First-principles data

Zn2SbTi3O8 (R-3m) was studied in DFT-r2SCAN, where its unit cell volume (hexagonal axes) equals 482.9 Å³ and its number of atoms in the cell equals 42.